Q: What does r²SCAN give for barium hexafluorogermanate (space group R-3, rhombohedral)?
A: The basal-plane hole effective mass is 4.6 m₀ and the c-axis hole effective mass is 13 m₀.

Task: estimate the r2SCAN+DMFT at 600 K result for CaPbCu2F8 (space group P4/mcc) (double counting: following, bands: r2scan, kelvin: 600).
Answer: smaller of the magnetic-ion shares of the valence and conduction band edge states in DMFT, taken as 0 when no gap exists or a wide band sets it 3 %

Task: estimate the r²SCAN result for Pd9Ag2Au (space group P4/mmm).
Answer: number of 4d electrons per palladium atom in filled states 9.3, occupied Pd 4d band center relative to the Fermi level -2.26 eV, number of 4d electrons per silver atom in filled states 9.8, occupied Ag 4d band center relative to the Fermi level -4.20 eV, number of 5d electrons per gold atom in filled states 9.7 and occupied Au 5d band center relative to the Fermi level -3.97 eV

Q: What does r²SCAN give for TaV2C (space group C2/m)?
A: The magnetization M is 0.00 Bohr magnetons per atom.

Q: What does PBEsol give for LiMgWPd9 (space group I4/mmm, tetragonal)?
A: The density of states within about 0.4 eV of the Fermi energy is 0.768 states/eV per atom and the formation energy referenced to the P4/mmm phases of Mg2WPd9 and Li2WPd9 is 3.950 meV/atom.

Task: estimate the HSE06 result for Sr2SiS4 (space group P2_1/m, monoclinic).
Answer: ΔE_f -1.73 eV per atom

Q: What does HSE06+SOC give for the InAs/InGaP (75% In) heterojunction on a (001) InP substrate?
A: The conduction-band offset (second layer minus the first layer) is 0.519 eV, the valence-band offset (first layer minus the second layer) is 0.500 eV, the calculated band gap of the first layer is 0.319 eV and the calculated band gap of the second layer is 1.337 eV.

Q: What does r²SCAN give for ordered Sn0.2Ge0.8Se0.8Te0.2 (space group R3m, rhombohedral) (biaxial ε_∥ = +0.75%, (0001) plane)?
A: The frequency of the lowest Γ-point optical mode (negative values denote imaginary frequencies) is 33.19 cm^-1.

Task: estimate the r²SCAN result for V4GaSiC2 (space group P-6m2, hexagonal).
Answer: crystal density 5.89 g/cc, energy relative to competing phases 22 meV/atom, E_coh per atom 5.76 eV per atom and DOS(E_F) 0.41 per eV per atom

Task: estimate the r2SCAN+rVV10 shifted to the HSE06 gap result for AlSBr (space group C2/m).
Answer: principal refractive index at 589 nm (57° from a) 1.95, index of refraction for b-polarized light (589 nm) 2.00 and n at 589 nm along the indicatrix axis 32° from the crystallographic c axis 2.06

Task: estimate the HSE06 result for Rb4TlI5 (space group Immm).
Answer: calculated band gap 4.13 eV

Task: estimate the r2SCAN+rVV10 result for SnHPO4 (space group P21/c).
Answer: highest lattice vibrational frequency 2967 cm^-1, frequency of the highest longitudinal optical (LO) mode at the Γ point 2967 cm^-1, average phonon wavenumber 610 cm^-1, Debye temperature θ_D from the average phonon frequency 1170 K, largest gap in the vibrational density of states (VDOS) 1462 cm^-1 and zero-point energy 113.4 meV/atom

Task: estimate the a learned potential result for non-crystalline Si29.5La6.9O52.2N11.4.
Answer: density (d) 3.257 g/cc, number density (ρ_N) 70.462 atoms/nm³ and ⟨CN_cation⟩ 4.524

Q: What does r2SCAN+rVV10 give for AuSb2Xe2F12 (space group P-1, triclinic)?
A: The root-mean-square displacement of xenon atoms along a at 298 K is 0.192 angstrom, the rms displacement of Xe along the b axis at 298 K is 0.162 angstrom, the u_rms,∥c(Xe, 298 K) is 0.153 angstrom, the root-mean-square displacement of fluorine atoms along a at 298 K is 0.190 angstrom, the rms displacement of F along the b axis at 298 K is 0.196 angstrom and the u_rms,∥c(F, 298 K) is 0.190 angstrom.

Task: estimate the r²SCAN result for Cs2U3PuO12 (space group R-3m, rhombohedral).
Answer: electron effective mass m* 20.00 m₀

Q: What does r²SCAN give for the (10-10) face of Y5Sn3 (space group P6_3/mcm, hexagonal) (Sn-terminated, with Y beneath)?
A: The E_vac − E_F is 4.44 eV.

Q: What does r2SCAN+U give for Fr2BiCu3F11 (space group Pm, monoclinic)?
A: The mean atomic volume is 16.9 Å3/atom.

Q: What does r²SCAN give for Zr2Pt9Al (space group P4/mmm, tetragonal)?
A: The abs(C_Q) for Al is 0.274 MHz and the highest pure quadrupole resonance frequency of aluminum is 0.082 MHz.

Q: What does r2SCAN+rVV10 give for CuInO(AsO4) (space group P-1, triclinic)?
A: The ΔE_f is -1.43 eV per atom.

Task: estimate the r2SCAN with HSE06 band edges result for O_F in Ba2Ti4O9F2 (space group C2/m, monoclinic) (remark: further charges may be stable).
Answer: transition level ε(-/0) measured from the VBM 1.26 eV and transition level ε(-/0) measured down from the CBM 2.85 eV

Task: estimate the r2SCAN+rVV10 result for CaGaSb (space group Pnma, orthorhombic).
Answer: c-axis hole effective mass 0.15 m₀, effective mass of holes in the a direction 0.27 m₀ and hole effective mass along [010] 0.84 m₀

Task: estimate the r2SCAN+U result for TlCeIn2I6 (space group R3, rhombohedral).
Answer: basal-plane hole effective mass 0.96 m₀ and c-axis hole effective mass 2.4 m₀

Q: What does r²SCAN give for NiPd4 (space group I4/mmm)?
A: The Bader partial charge averaged over Ni sites is 0.35 e and the Bader partial charge averaged over Pd sites is -0.09 e.

Task: estimate the HSE06 result for ZrNbRu2 (space group P4/mmm) (remark: doubtful: the k-mesh, or the interpolation on it, may be too coarse).
Answer: density of states within about 0.2 eV of the Fermi energy 0.491 states/eV per atom and average Fermi velocity 4.264 10⁵ m/s